Crystal & Space group & Theory & Result \\
\hline
Cs2WBr3I3 & R3m & GGA-PBE & conventional cell volume (hexagonal axes) 1126 Å³; number of formula units Z 3 \\
NiAu(CN)4 & Cmcm & r2SCAN+rVV10 & volume of the unit cell (Z = 4) 651.2 Å³ \\
orthorhombic B₃N₃H₂ & Pmmn, #59 & r2SCAN+rVV10 & conventional cell volume (16 atoms) 144.3 Å³; volume per atom 9.020 Å³ \\
Cu4CdZnSn2S8 & P-42m & GGA-PBEsol & cell volume V 321.3 Å³; number of formula units Z 1 \\